Computed values

At the DFT-r2SCAN level, Ta3Ru4Al (P4/mmm) shows a magnetic moment of 0.00 Bohr magnetons per atom. According to DFT-r2SCAN, KFePd3O8 (Cm) has a formation energy relative to the convex hull of 0.0 meV/atom, a cohesion energy of 4.05 eV per atom and a mass density of 5.90 g/cm3. At the DFT-HSE06 level, V_Sc in ScAlTeO6 (P-31c) shows a triple acceptor level (-3/-2) above Ev of 1.67 eV and a triple acceptor level (-3/-2) below Ec of 3.62 eV. According to DFT (LDA), Ba2ZrTiO6 (P4/mmm) has a formation enthalpy of -3.57 eV per atom. At the DFT-r2SCAN level, a neutral Ge vacancy in Co2MnGe (Fm-3m) (Ge-rich) (remark: ends as Co on Ge's site beside a vacancy of Co) shows an unrelaxed defect formation energy of 4.50 eV and a total magnetic moment change ΔM of 2.3 μ_B. According to DFT-r2SCAN, FeCo5Pt4 (Amm2) has an average volume per atom of 13.1 A^3/atom. At the r²SCAN+rVV10 with HSE06 band edges level, Cr_Mg in Mg4Se3S (Pmn2_1) (site 2a at 0 0.15 0) shows a N_unpaired (q = +2) of 2, a N_unpaired (q = +1) of 3, a N_unpaired (q = 0) of 4 and a N_unpaired (q = -1) of 5. At the SG4 level, Rb4CdZnSn2 (C2/m) (remark: without LO-TO splitting) shows a highest phonon wavenumber at q = 0 (without LO–TO splitting) of 217 1/cm. At the DFT-r2SCAN level, BaBiO(AsO4) (P-1) shows a static dielectric constant ε0 of 12.6. According to r²SCAN+U, a NiPtF6(01-12) slab (R-3) (half a plane of F termination above 2 F and NiPt) has a computed Eg,surf of 2.43 eV. At the DFT-r2SCAN level, W0.78Al0.22 amorphous alloy (remark: a learned potential made the glass; some cells are partly ordered) shows a Kubo–Greenwood electrical resistivity at 300 K of 172 μΩ·cm. According to r²SCAN+rVV10, Bi2Ge3Te6 (R3m) has a N_6s(EF) of Bi in states/(eV·Bi atom) of 0.001, a N_6p(EF) of Bi in states/(eV·Bi atom) of 0.20, a N_4s(EF) of Ge in states/(eV·Ge atom) of 0.012, a N_4p(EF) of Ge in states/(eV·Ge atom) of 0.054, a N_5s(EF) of Te in states/(eV·Te atom) of 0.016 and a N_5p(EF) of Te in states/(eV·Te atom) of 0.052. According to r²SCAN+rVV10, C14H12CoN4O5 (C2/m) has a CBM effective mass of 7.20 mₑ. At the HSE06 with spin–orbit coupling level, the junction between HgxCd1−xSe (x = 0.5625) and HgxCd1−xS (x = 0.5625), pseudomorphic on CdS0.375Se0.625(001) shows a CBO (Hg0.5625Cd0.4375S relative to Hg0.5625Cd0.4375Se) of 0.197 eV, a VBO (Hg0.5625Cd0.4375Se relative to Hg0.5625Cd0.4375S) of 0.378 eV, a computed band gap Eg of Hg0.5625Cd0.4375Se of 0.370 eV and a computed band gap Eg of Hg0.5625Cd0.4375S of 0.945 eV. At the DFT-r2SCAN level, ZrTaB3 (Cmcm) shows an interband contribution to ε2 at 0.5 eV of 53, an interband contribution to ε2 at 0.75 eV of 38, an interband contribution to ε2 at 1 eV of 33, an interband contribution to ε2 at 1.25 eV of 28, an interband contribution to ε2 at 1.5 eV of 25 and an interband contribution to ε2 at 2 eV of 21. At the DFT-HSE06 level, F_O in R-Nb2O5 (site 4i at 0.15 0 0.51) (remark: further charges may be stable) shows a ZPL energy for hole capture by the 0 charge state of 3.32 eV, a structural relaxation energy after a defect of charge 0 captures a hole of 0.43 eV, an average phonon energy for hole capture in charge state 0 of 92 meV, a lower bound on the Huang–Rhys factor S for hole capture in charge state 0 of 4.6, a classical activation energy for non-radiative capture of a hole by the defect with charge 0 of 4.92 eV and a vertical emission energy for radiative hole capture by the 0 state of 2.89 eV.